DFT results

- tetragonal PtPb₄ [P4/nbm]: EAM (force field) (remark: doubtful: it relaxed to a cell whose proportions differ from the given one's by over 8%) cell volume V (10 atoms) 291.5 Å³, volume per atom 29.15 Å³
- cubic Co₂ScAl₃O₈ [P4₃32]: r²SCAN+U volume of the conventional unit cell 563.4 Å³, number of atoms in the cell 56
- hexagonal SiC [P-6m2]: r2SCAN meta-GGA unit cell volume (2 atoms) 17.94 Å³
- Cs2NiSe16 [P42/nbc]: r²SCAN+rVV10 unit-cell volume 2213 Å³, number of atoms in the cell 76
- Y2NO [R-3m]: DFT-LDA volume of the unit cell (hexagonal axes) 162.4 Å³, number of formula units Z 3, volume per atom 13.53 Å³
- tetragonal KScTe₄ [P4/nbm]: r2SCAN meta-GGA volume of the conventional unit cell (Z = 2) 389.8 Å³
- LuSbO3 [R3m]: MACE-MPA-0 (machine-learned potential) cell volume V (hexagonal axes, Z = 3) 257.1 Å³, volume per atom 17.14 Å³
- tetragonal CsBaH₃ [P4/mbm]: r²SCAN+rVV10 unit cell volume 267.5 Å³, number of formula units Z 2, volume per atom 26.75 Å³